Calculated properties

Cu5Te4 (P4mm)
functional: r2SCAN
unit cell volume: 191.4 Å³
number of atoms in the cell: 9

zinc-blende BP
functional: PBEsol
unit cell volume: 92.41 Å³
number of formula units Z: 4

NbW2S6 (Cm)
functional: rVV10
unit cell volume: 340.6 Å³
number of atoms in the cell: 18

SrAsFeCrO6 (R3)
functional: PET-OMat-S (machine-learned potential)
unit cell volume (hexagonal axes): 374.8 Å³
number of atoms in the cell: 30